{"formula": "strontium acetylide", "sg": "C2/m, no. 12", "xc": "r²SCAN", "unit cell volume (Z = 4) [Å³]": 232.2}
{"formula": "InN4Sc2Y", "sg": "Pmmm, no. 47", "xc": "PET-OMat-S (machine-learned potential)", "unit cell volume [Å³]": 102.0, "number of formula units Z": 1}
{"formula": "ordered AlP0.4As0.6", "sg": "R3m, no. 160", "xc": "PBE+D3", "unit cell volume (hexagonal axes, 30 atoms) [Å³]": 668.8}
{"formula": "S2SeTe3Zn6", "sg": "P3m1, no. 156", "xc": "r²SCAN", "unit cell volume (Z = 1) [Å³]": 293.8, "volume per atom [Å³]": 24.48}